Compound; Symmetry; Method; Result
Ba2CuAu3; Fmmm; DFT (r2SCAN); "energy above hull 16 meV/atom; cohesive energy 3.69 eV/atom; states at Fermi level 0.32 per eV per atom; unenhanced Sommerfeld coefficient 4.56 mJ/(mol K²); density 9.35 g/cm³; formation energy with spin-orbit coupling -0.644 eV/atom"
LuRu; Pm-3m, no. 221; DFT (r2SCAN); "energy above hull 0.0 meV/atom; cohesive energy 5.76 eV/atom; states at Fermi level 0.79 per eV per atom; unenhanced Sommerfeld coefficient 3.72 mJ/(mol K²); density 12.61 g/cm³"